First-principles data

A (201)-oriented surface of Mg2Pt5Ge (Pbam) was studied in r²SCAN (remark: on (201), next to Pt), where its energy of dissociatively adsorbed H2 with adjacent fragments, using the r²SCAN functional equals -1.07 eV.